DFT results

Formula, Space group, Functional, Volume [Å³/atom]
Fe1 Ge2 Hf1 Sc1, C2/m, GAM, 16
CsCaBr3 (cesium calcium bromide), Cmcm, hybrid DFT (HSE06), 37
Eu1 Mg1 O6 Sr1 W1, F-43m, DFT (r2SCAN), 12
Cr1 Cs1 Cu1 F6, Imma, r2SCAN+U, 15